Calculated properties

GGA-PBEsol predicts that Mn₃FePt₂ (P4/mmm, #123) (remark: another spin order may be lower) has a net moment of 10.86 μB per formula unit. r²SCAN predicts that cryolite-type Na3LuF6 (P21/c) has a net moment of 0.00 μB per formula unit.